DFT results

In3AlAs2Bi2 (P3m1), fixed In3AlAs2Sb2 cell
functional: DFT-r2SCAN
remark: without LO-TO splitting
maximum zone-center phonon frequency (no LO-TO splitting): 340 cm^-1

intermetallic Ta3IrGa5 (P-62m)
functional: DFT-PBEsol
remark: without LO-TO splitting
maximum zone-center phonon frequency (no LO-TO splitting): 263 cm^-1